First-principles data

ScNiBi2 (P4/nmm) / GGA-PBEsol / unit cell volume 172.9 Å³ / number of atoms in the cell 8
Ti2ON (P-62m) / r²SCAN / unit cell volume (12 atoms) 124.4 Å³ / volume per atom 10.37 Å³
AlS (R3m) / rev-vdW-DF2 / unit cell volume (hexagonal axes) 261.7 Å³ / number of atoms in the cell 12
GaAlTe3 (C2/m) / r²SCAN / unit cell volume 582.8 Å³ / number of atoms in the cell 20
Ag3ScCl6 (R-3) / DFT-LDA / unit cell volume (hexagonal axes, 30 atoms) 648.9 Å³ / volume per atom 21.63 Å³
SnSi3C2Ge2 (Pm) / PET-MAD-S 1.6 (machine-learned potential) / unit cell volume 125.3 Å³ / number of formula units Z 1 / volume per atom 15.66 Å³
TiAgGa2 (P4/mmm) / GGA-PBEsol / unit cell volume (4 atoms) 62.25 Å³ / volume per atom 15.56 Å³
Ca2PdSi (Amm2) / PET-OMAD-S (machine-learned potential) / unit cell volume (8 atoms) 191.5 Å³ / volume per atom 23.94 Å³
Hf3VC4 (Pm-3m) / GGA-PBEsol / unit cell volume 91.49 Å³ / number of formula units Z 1
SbAsP6 (R3) / r²SCAN+D4 / unit cell volume (hexagonal axes, 24 atoms) 516.7 Å³
NbZrTi2Si4 (Pmmm) / PET-MAD-S 1.6 (machine-learned potential) / unit cell volume (8 atoms) 126.0 Å³ / volume per atom 15.75 Å³
Hf4O (Cmce) / r²SCAN / unit cell volume 364.8 Å³ / number of atoms in the cell 20
CsYIn2Br6 (R3) / HISS / unit cell volume (hexagonal axes) 1259 Å³ / number of formula units Z 3
CsKPdI4 (Pmmm) / GGA-PBEsol / unit cell volume 314.3 Å³ / number of formula units Z 1
Au7Al (I4/mmm) / PET-OMAD-S (machine-learned potential) / unit cell volume 266.6 Å³ / number of formula units Z 2 / volume per atom 16.66 Å³
rock-salt YbSe (Fm-3m) / rVV10 / unit cell volume 202.6 Å³ / number of atoms in the cell 8